Simulation summary

Compound  Space group  System  Theory  Remark  Magnetic moment [Bohr magnetons per atom]
Ag2PtI6  P-31m, trigonal  -  r2SCAN+D4  -  0.00
Eu2InN  Cmcm  -  r2SCAN  -  0.00
Fr2ThI4Br2  I4/mmm, tetragonal  -  r2SCAN+rVV10  -  0.00
Th3Ni3Sb4  I-43d, cubic  -  r2SCAN+rVV10  -  0.00
CaGeO3  R-3c  -  r2SCAN  -  0.00
LiMnAs  P4/nmm, tetragonal  -  r2SCAN  -  0.00
ScZr3TiSi3  P-31m, trigonal  -  r2SCAN  the magnetic order is undecided  0.00
Li2CoMn3O8  R3m, rhombohedral  -0.5% biaxial strain parallel to (0001)  PBEsol+U  -  0.43
MnCrTe2  P-3m1, trigonal  -  r2SCAN  the magnetic order is undecided  1.00
Hg2SiO4  P42/n, tetragonal  -  HSE06  -  0.00
InCrTe3  R3c, rhombohedral  -  r2SCAN+rVV10  -  0.60
Ba2PbBrCl5  Cm, monoclinic  -  r2SCAN  -  0.00
VSSe  P63mc  on the lattice of SnSSe  PBE+D3(BJ)  -  0.35
AgBiP2Se6  R-3, rhombohedral  -  r2SCAN  -  0.00
PdBrF  P3m1, trigonal  -  r2SCAN+rVV10  -  0.00
Ti5MoAu2  P-4m2, tetragonal  -  r2SCAN+rVV10  -  0.00